DFT results

tetragonal AgCa [No. 123] / r2SCAN meta-GGA (remark: doubtful: it includes the strain energy of another functional's geometry) / enthalpy of mixing ΔH_mix with respect to pure Fm-3m calcium and Fm-3m silver: -285.5 meV per atom